Calculated properties

Q: What does DFT-PBE give for monoclinic LaSeI in No. 14?
A: The unit cell volume is 425.9 Å³ and the number of formula units Z is 4.

Task: estimate the DFT-r2SCAN result for La4RhIn3 in P4/mmm.
Answer: unit cell volume (8 atoms) 229.5 Å³

Task: estimate the DFT-r2SCAN result for orthorhombic Cd₃ZnO₄ in No. 65.
Answer: cell volume V 198.1 Å³ and number of formula units Z 2

Q: What does PBE+U give for tetragonal RbGdTa₂O₇ in No. 123?
A: The conventional cell volume is 170.9 Å³ and the number of atoms in the cell is 11.

Q: What does MACE-MPA-0 (machine-learned potential) give for monoclinic Ti₈MnWCo₂ in No. 12?
A: The cell volume V is 354.8 Å³ and the number of atoms in the cell is 24.

Q: What does optB88-vdW give for orthorhombic GaAl₂Sb₃ in No. 44?
A: The cell volume is 364.9 Å³, the number of atoms in the cell is 12 and the volume per atom is 30.41 Å³.

Q: What does DFT-PBEsol give for Fe4CoNi15 in P4/mmm?
A: The cell volume V (20 atoms) is 211.5 Å³.

Task: estimate the DFT-PBE result for tetragonal BaCdTiS₄ in No. 82.
Answer: unit cell volume 391.0 Å³ and number of atoms in the cell 14

Task: estimate the r2SCAN+U result for cubic BaCu₂Ni₂F₁₂ in No. 201.
Answer: unit-cell volume 468.2 Å³, number of atoms in the cell 34 and volume per atom 13.77 Å³

Q: What does PET-MAD-S 1.6 (machine-learned potential) give for Mg4Bi2O9 in P-3c1?
A: The cell volume (30 atoms) is 344.4 Å³.

Q: What does DFT-PBEsol give for hexagonal ZrRhAs in No. 189?
A: The unit cell volume is 145.9 Å³ and the number of atoms in the cell is 9.

Q: What does r2SCAN+rVV10 give for CaNi2Ge2 in I4/mmm?
A: The unit cell volume is 161.6 Å³ and the number of atoms in the cell is 10.

Task: estimate the MACE-MPA-0 (machine-learned potential) result for tetragonal Ti₅Mo₄Ir in No. 123.
Answer: unit cell volume (10 atoms) 156.6 Å³

Q: What does r2SCAN+D3(BJ) give for monoclinic VP₂ in No. 12?
A: The unit-cell volume (12 atoms) is 160.2 Å³.

Q: What does DFT-r2SCAN give for rhombohedral GeZn₄O₅ in No. 160?
A: The unit cell volume (hexagonal axes, 30 atoms) is 378.2 Å³ and the volume per atom is 12.61 Å³.

Task: estimate the r2SCAN-L result for hexagonal MoPt₅ in No. 189.
Answer: unit-cell volume 93.66 Å³, number of formula units Z 1 and volume per atom 15.61 Å³